Calculated properties

RhMg4La (Pmma); DFT-r2SCAN; absorption cross section per unit volume of a small sphere in water from 400 to 700 nm 24 μm²/μm³; absorption cross section per unit volume of a small sphere in water from 700 to 1350 nm 5.1 μm²/μm³